According to SevenNet-0+D3(BJ) (machine-learned potential), Ge3Ga3Sb3SeS2 (space group P31m) has a conventional cell volume (Z = 1) of 297.7 Å³ and a volume per atom of 24.81 Å³.